- CrVSe4 (P-6m2, no. 187): r²SCAN+rVV10 μ_0M_s 0.095 T
- Ra2Cu3O4Cl2 (I4/mmm): DFT-r2SCAN μ_0M_s 0.046 T, spin polarisation at the Fermi level 50 %
- TiMnFeAl (F-43m, no. 216): DFT-r2SCAN μ_0M_s 0.87 T, spin polarisation at the Fermi level 15 %
- FeCo5Al4 (P4/mmm, no. 123): DFT-r2SCAN μ_0M_s 0.57 T, spin polarisation at the Fermi level 50 %
- YMn2Ge2 (I4/mmm, no. 139): DFT-r2SCAN μ_0M_s 0.00 T, absolute DOS spin polarization at E_F 0.00 %
- Ba2CaCuFe2F14 (C2/c): r²SCAN+U μ_0M_s 0.38 T
- C14H28CoNa2O20 (P-1): r²SCAN+U+rVV10 μ_0M_s 0.063 T
- ScFeCo (Imma): DFT-r2SCAN μ_0M_s 0.84 T, spin polarisation at the Fermi level -32 %
- Pd9Pt2Bi (P4/mmm, no. 123): DFT-r2SCAN μ_0M_s 0.15 T, spin polarisation at the Fermi level -36 %
- TiFe6Ga (Cmmm, no. 65): DFT-r2SCAN μ_0M_s 1.58 T, spin polarisation at the Fermi level -7 %
- LiYbO2 (I41/amd): DFT-r2SCAN μ_0M_s 0.24 T
- Cs2CePa2Se6 (C2/m, no. 12): r²SCAN+rVV10 μ_0M_s 0.12 T, spin polarisation at the Fermi level 100 %
- CsHg2Np3Cl12 (C2/m): r²SCAN+U μ_0M_s 0.19 T, spin polarisation at the Fermi level 100 %
- Pd3Au (Pmmn, no. 59): DFT-r2SCAN μ_0M_s 0.15 T, spin polarisation at the Fermi level -72 %
- K2CrAs2 (Ibam, no. 72): r²SCAN+rVV10 μ_0M_s 0.16 T, spin polarisation at the Fermi level 100 %
- Ti3Fe8Ge (R3m, no. 160): DFT-r2SCAN μ_0M_s 1.13 T, spin polarisation at the Fermi level -11 %